First-principles data

- Au3S3TeV (#160): HSE06 cell volume V (hexagonal axes) 631.5 Å³, number of atoms in the cell 24, volume per atom 26.31 Å³
- Al4As2GaInP4 (#8): HSE06 cell volume V (24 atoms) 528.8 Å³
- CoMnSb2Ti2 (#160): r²SCAN (remark: doubtful) cell volume (hexagonal axes, Z = 3) 324.1 Å³
- Se3Sr2 (#2): HSE06 unit cell volume (5 atoms) 150.5 Å³
- NaMnTiF6 (P321): r²SCAN cell volume 348.8 Å³, number of formula units Z 3, volume per atom 12.92 Å³
- AgCuKNbSe4 (#40): r2SCAN+rVV10 unit-cell volume (32 atoms) 865.3 Å³
- PtRh2CoAl4 (C2/m): r²SCAN unit cell volume 209.3 Å³, number of formula units Z 2
- VNbO4 (Pmn21): SevenNet-l3i5 (machine-learned potential) conventional cell volume (Z = 2) 140.5 Å³